tetragonal HfIn₂Al (I4̄m2); HSE; cell volume V (8 atoms): 164.3 Å³
rock-salt MnS; PBE+D3 (remark: D3 may have made this false); conventional cell volume: 128.1 Å³; number of atoms in the cell: 8
B1 RbF; PET-MAD-S 1.6 (machine-learned potential); cell volume (8 atoms): 177.8 Å³; volume per atom: 22.22 Å³
tetragonal TaTiMoPd (P4mm); r²SCAN; volume of the conventional unit cell: 64.80 Å³; number of atoms in the cell: 4